Calculated properties

According to PBE+D3(BJ), Sn2Na (Fmmm, orthorhombic) has a conventional cell volume of 318.9 Å³ and a number of formula units Z of 4.
At the r²SCAN level, HgNa2SiS3Se (Cm, monoclinic) shows a unit cell volume (Z = 2) of 374.5 Å³.